Computed values

| crystal | space group | functional | remark | result |
|---|---|---|---|---|
| KIrIn | F-43m | DFT (PBE) | - | volume of the conventional unit cell 316.1 Å³; number of atoms in the cell 12; volume per atom 26.34 Å³ |
| W3VS6Se2 | P3m1 | rVV10 | - | unit cell volume (12 atoms) 229.9 Å³; volume per atom 19.16 Å³ |
| manganese monoxide | I-4m2 | r2SCAN meta-GGA | - | volume of the conventional unit cell (Z = 2) 51.00 Å³ |
| actinium tribromide | P63/m | r2SCAN meta-GGA | - | unit cell volume 274.1 Å³; number of atoms in the cell 8; volume per atom 34.27 Å³ |
| Co2AgAl | P4/mmm | r2SCAN meta-GGA | doubtful: it relaxed to a cell whose proportions differ from the given one's by over 8% | cell volume 53.02 Å³; number of formula units Z 1 |
| ZrTiSiGe | Pm | DFT (PBEsol) | - | volume of the conventional unit cell (8 atoms) 131.7 Å³ |
| IrMoO5 | Amm2 | MACE-MPA-0 (machine-learned potential) | - | cell volume V (14 atoms) 190.7 Å³ |
| Ga4Al2P3As3 | P-4m2 | PET-OMat-S (machine-learned potential) | - | unit cell volume (12 atoms) 266.8 Å³ |